PBEsol+DMFT predicts that NbCu3 (space group #221) has a Sommerfeld parameter γ of 25.680 mJ/(mol K²).
PBEsol+DMFT predicts that Ti3AlC (space group #166) has a Sommerfeld parameter γ of 7.930 mJ/(mol K²).